[r²SCAN] rhombohedral BaTiAs₂ (R-3m): volume = 25 Å³ per atom
[r2SCAN+U+rVV10] trigonal Tl₃CaMn₂Cl₉ (P-3m1): volume = 26 Å³ per atom
[LDA] tetragonal Bi₂SnTe (I-42d): volume = 40 Å³ per atom
[GGA-PBEsol] cubic Nb₆PdPt (Pm-3): volume = 17 Å³ per atom
[r²SCAN] TiTa6Ru2 (C2/m): volume = 17 Å³ per atom
[r2SCAN+rVV10] LiRh(IO3)4 (P-1): volume = 14 Å³ per atom
[r²SCAN] Hf2VPd9 (P4/mmm): volume = 15 Å³ per atom
[PET-OMAD-S (machine-learned potential)] HgZn7S7Se (P3m1): volume = 20 Å³ per atom
[HSE06] KRb3Sr4Bi4 (I4mm): volume = 48 Å³ per atom
[r²SCAN] Ti3Mo3Ga2 (R32): volume = 15 Å³ per atom
[HSE03] HfTiZr4Si4 (P4/m), +1% biaxial strain in the (001) plane: volume = 18 Å³ per atom
[PET-MAD-S 1.6 (machine-learned potential)] monoclinic Li₂ThBr₂I₄ (C2/m): volume = 42 Å³ per atom
[r²SCAN] monoclinic CaAgAl₄ (C2/m): volume = 20 Å³ per atom
[r²SCAN] Mg4Pt2Ga3 (C2/m): volume = 18 Å³ per atom
[r²SCAN] orthorhombic Ba₃MgSi₂ (Ibam): volume = 35 Å³ per atom
[r2SCAN+rVV10] orthorhombic K₄Au₂SbAs (Amm2): volume = 31 Å³ per atom
[r²SCAN] Rh2HfSi (Cmcm): volume = 15 Å³ per atom
[r²SCAN] Ni3Pt0.25Al0.75 (Pm-3m), random alloy: volume = 11 Å³ per atom
[HSE12s] trigonal ScHf₃N₂S₂ (P3m1): volume = 14 Å³ per atom
[r²SCAN] cubic CrCu₃ (Pm-3m) (remark: not the ground state): volume = 13 Å³ per atom
[r²SCAN] monoclinic Cd₇Cr₂₂S₄₀ (C2): volume = 19 Å³ per atom
[r2SCAN+rVV10] Y5AgSe8 (F-43m): volume = 29 Å³ per atom
[mBEEF] trigonal CsRbLiInH₆ (P3m1) (remark: doubtful: the cell isn't fully relaxed): volume = 18 Å³ per atom
[r2SCAN+rVV10] monoclinic CuCdAlTe₃ (Cm): volume = 29 Å³ per atom